r²SCAN predicts that the (101) surface of Cu4TiSe4 (space group I-42m) (ending in half a plane of Cu over Se, Cu, Se and CuTi) has a γ_avg of 0.54 J/m^2, a depth of empty surface states below the conduction band minimum of 0.11 eV and an average of the principal surface stresses (mean of both faces, tension positive) of -0.7 N/m.

r²SCAN predicts that the (001) surface of Sc4AsS2 (space group Cmcm) (ending in Sc over S, Sc and S and, on the other side, ending in ScAs over Sc) has a γ_avg of 1.22 J/m^2 and an average of the principal surface stresses (mean of both faces, tension positive) of 0.4 N/m.

r²SCAN predicts that a half-Heusler titanium cobalt antimonide(100) slab (TiSb termination above Co and, on the other side, Co termination above TiSb) has a γ_avg of 2.25 J/m^2 and an average of the principal surface stresses (mean of both faces, tension positive) of 1.5 N/m.

r²SCAN gives a Li3In2(0001) slab (space group R-3m) (Li termination above Li and In and, on the other side, Li termination above In) a γ_avg of 0.61 J/m^2 and an average of the principal surface stresses (mean of both faces, tension positive) of 0.3 N/m.

r²SCAN gives a Bi2Cu2O2TeS(102) slab (space group P4mm) (O termination above Cu and Te and, on the other side, Cu termination above O and S) a γ_avg of 0.43 J/m^2 and an average of the principal surface stresses (mean of both faces, tension positive) of 0.2 N/m.

r²SCAN gives the (001) surface of Ti2VPd (space group P4/mmm) (ending in Ti over V and, on the other side, ending in Pd over Ti) a γ_avg of 1.85 J/m^2 and an average of the principal surface stresses (mean of both faces, tension positive) of 1.6 N/m.

r²SCAN predicts that a Ti3Ni4Sb4(110) slab (space group I-42m) (Ni termination above Ti2Sb2 and, on the other side, TiNi2Sb2 termination above Ni) has a γ_avg of 1.65 J/m^2 and an average of the principal surface stresses (mean of both faces, tension positive) of 1.1 N/m.

r²SCAN predicts that an YAuSn(0001) slab (space group P63mc) (Y termination above Au and, on the other side, Sn termination above Au) has a γ_avg of 1.27 J/m^2 and an average of the principal surface stresses (mean of both faces, tension positive) of 0.2 N/m.

r2SCAN+rVV10 gives a BiInSe2(001) slab (space group C2/m) (BiSe termination above In and, on the other side, Se termination above In) a γ_avg of 0.42 J/m^2 and an average of the principal surface stresses (mean of both faces, tension positive) of 0.6 N/m.

r²SCAN gives a PrFeGe3(110) slab (space group I4mm) (2 Ge termination above PrFeGe and, on the other side, PrFeGe termination above 2 Ge) a γ_avg of 1.08 J/m^2 and an average of the principal surface stresses (mean of both faces, tension positive) of 0.0 N/m.

r²SCAN predicts that a Ba2Ir2InSn3(100) slab (space group Cm) (half a layer of Ba termination above InSn and, on the other side, half a layer of Ba termination above Ba and 2 Sn) has a γ_avg of 0.70 J/m^2 and an average of the principal surface stresses (mean of both faces, tension positive) of 0.3 N/m.

r²SCAN gives the (10-10) surface of SrAgGa (space group P-6m2) (ending in Ag over Ga and, on the other side, ending in Sr over Ga) a γ_avg of 0.91 J/m^2 and an average of the principal surface stresses (mean of both faces, tension positive) of 0.4 N/m.

r²SCAN gives a RhTaO4(101) slab (space group I41md) (half a layer of Rh termination above O) a γ_avg of 1.77 J/m^2 and an average of the principal surface stresses (mean of both faces, tension positive) of 0.0 N/m.

r²SCAN gives an alpha-VIr(010) slab (space group Cmmm) (Ir termination above Ir and, on the other side, 2 V termination above Ir) a γ_avg of 3.25 J/m^2 and an average of the principal surface stresses (mean of both faces, tension positive) of 1.6 N/m.

r²SCAN predicts that an YNi2Al3(11-20) slab (space group P6/mmm) (Y3Ni2Al termination above 2 Al and, on the other side, 2 Al termination above Al) has a γ_avg of 1.77 J/m^2 and an average of the principal surface stresses (mean of both faces, tension positive) of 1.2 N/m.

r2SCAN+U gives the (310) surface of Mg3NiO4 (space group Pm-3m) (ending in Mg2O2 over MgNiO2 and, on the other side, ending in MgNiO2 over Mg2O2) a γ_avg of 1.62 J/m^2, a filled surface-state level above Ev of 0.58 eV, a depth of empty surface states below the conduction band minimum of 0.79 eV and an average of the principal surface stresses (mean of both faces, tension positive) of 1.9 N/m.